| formula | symmetry | theory | D(E) averaged from about 0.2 eV below to about 0.2 eV above EF [states/eV per atom] |
|---|---|---|---|
| Ag₆CdGa | P4/mmm, no. 123 | WC | 0.297 |